## AlAsB2P2 (space group I-4m2), biaxial ε∥ = -1.5%, (100) plane
r2SCAN meta-GGA results
wavenumber of the lowest-lying optical phonon at the Brillouin zone centre (negative if imaginary): 156.9 1/cm
direction-averaged lattice contribution to the thermal conductivity at room temperature: 135.4 W/(m·K)
κL (⊥ c, 300 K): 161.5 W/(m·K)
isotopically pure lattice thermal conductivity κ_pure at room temperature, averaged over x, y and z: 138.3 W/(m·K)

## pyrite-type O2Sn, uniaxial ε_[111] = +1%, ε⊥ = 0
rigid-ion Morse (force field) results
wavenumber of the lowest-lying optical phonon at the Brillouin zone centre (negative if imaginary): 128.6 1/cm

## AlPSi (space group P3m1), biaxial ε∥ = -4.5%, (0001) plane
DFT (PBEsol) results
wavenumber of the lowest-lying optical phonon at the Brillouin zone centre (negative if imaginary): 82.37 1/cm
direction-averaged lattice contribution to the thermal conductivity at room temperature: 59.70 W/(m·K)
κL (⊥ c, 300 K): 60.50 W/(m·K)
lattice thermal conductivity parallel to c (300 K): 58.11 W/(m·K)
isotopically pure lattice thermal conductivity κ_pure at room temperature, averaged over x, y and z: 60.28 W/(m·K)

## Co14FePt (space group Amm2)
PET-OMat-S (machine-learned potential) results
wavenumber of the lowest-lying optical phonon at the Brillouin zone centre (negative if imaginary): 92.61 1/cm

## CuGe3Sr (space group I4mm)
r2SCAN meta-GGA results
wavenumber of the lowest-lying optical phonon at the Brillouin zone centre (negative if imaginary): 98.09 1/cm

## HgSe2Zn (space group P-4m2)
PET-MAD-S 1.6+D3(BJ) (machine-learned potential) results
wavenumber of the lowest-lying optical phonon at the Brillouin zone centre (negative if imaginary): 28.61 1/cm
direction-averaged lattice contribution to the thermal conductivity at room temperature: 1.605 W/(m·K)
κL (⊥ c, 300 K): 1.895 W/(m·K)
lattice thermal conductivity parallel to c (300 K): 1.024 W/(m·K)
isotopically pure lattice thermal conductivity κ_pure at room temperature, averaged over x, y and z: 1.617 W/(m·K)

## Al4As3Sb (space group Pmm2), pressure: 4.5 GPa
DFT (PBEsol) results
wavenumber of the lowest-lying optical phonon at the Brillouin zone centre (negative if imaginary): 56.28 1/cm
direction-averaged lattice contribution to the thermal conductivity at room temperature: 29.26 W/(m·K)
isotopically pure lattice thermal conductivity κ_pure at room temperature, averaged over x, y and z: 29.56 W/(m·K)

## Mo2SSe7Sn2 (space group P3m1)
r2SCAN+rVV10 results
wavenumber of the lowest-lying optical phonon at the Brillouin zone centre (negative if imaginary): -33.54 1/cm

## CGe8Si7 (space group R3m)
PET-OMAD-S (machine-learned potential) results
wavenumber of the lowest-lying optical phonon at the Brillouin zone centre (negative if imaginary): 37.29 1/cm

## Ru3Zn (space group P-6m2), biaxial ε∥ = +1%, (10-10) plane
DFT (PBEsol) results
wavenumber of the lowest-lying optical phonon at the Brillouin zone centre (negative if imaginary): 92.34 1/cm

## Al2CuPdTi2 (space group C2/m), same cell size and shape as Zr2CuPdAl2
SevenNet-0 (machine-learned potential) results
wavenumber of the lowest-lying optical phonon at the Brillouin zone centre (negative if imaginary): 52.22 1/cm

## HfScZr2 (space group Pnma)
PET-OMAD-S (machine-learned potential) results
wavenumber of the lowest-lying optical phonon at the Brillouin zone centre (negative if imaginary): 47.85 1/cm

## TaIrSi (space group F-43m)
r2SCAN meta-GGA results
wavenumber of the lowest-lying optical phonon at the Brillouin zone centre (negative if imaginary): 201.2 1/cm

## CuSn4 (space group Ccce)
MACE-MPA-0 (machine-learned potential) results
wavenumber of the lowest-lying optical phonon at the Brillouin zone centre (negative if imaginary): 24.08 1/cm

## Tl3InP2As2 (space group C2)
PET-OMAD-S (machine-learned potential) results
wavenumber of the lowest-lying optical phonon at the Brillouin zone centre (negative if imaginary): 40.85 1/cm

## BaNi2Cd (space group R-3m)
PET-OMat-S (machine-learned potential) results
wavenumber of the lowest-lying optical phonon at the Brillouin zone centre (negative if imaginary): 49.21 1/cm

## Ti6C (space group P-31m)
GFN1-xTB (tight binding) results
wavenumber of the lowest-lying optical phonon at the Brillouin zone centre (negative if imaginary): 164.8 1/cm

## BGa3N2P2 (space group P-4m2)
r2SCAN meta-GGA results
wavenumber of the lowest-lying optical phonon at the Brillouin zone centre (negative if imaginary): 123.1 1/cm
direction-averaged lattice contribution to the thermal conductivity at room temperature: 68.50 W/(m·K)
κL (⊥ c, 300 K): 79.29 W/(m·K)
isotopically pure lattice thermal conductivity κ_pure at room temperature, averaged over x, y and z: 74.83 W/(m·K)

## STeTi (space group R-3m)
rVV10 results
wavenumber of the lowest-lying optical phonon at the Brillouin zone centre (negative if imaginary): 22.45 1/cm

## BeHgGe2P4 (space group I-4)
MACE-MPA-0 (machine-learned potential) results
wavenumber of the lowest-lying optical phonon at the Brillouin zone centre (negative if imaginary): 67.07 1/cm

## AgIn3P2Se2 (space group P-4m2)
DFT (PBEsol) results
wavenumber of the lowest-lying optical phonon at the Brillouin zone centre (negative if imaginary): 29.55 1/cm

## N4V2Zn (space group Fd-3m), same cell size and shape as ZnTa2N4
r2SCAN meta-GGA results
wavenumber of the lowest-lying optical phonon at the Brillouin zone centre (negative if imaginary): -481.9 1/cm

## BaCaFeO6Sr (space group F-43m)
DFT (PBEsol) results
wavenumber of the lowest-lying optical phonon at the Brillouin zone centre (negative if imaginary): -53.30 1/cm

## Li5CuO4 (space group C2/m)
PBEsol+U results
wavenumber of the lowest-lying optical phonon at the Brillouin zone centre (negative if imaginary): 242.0 1/cm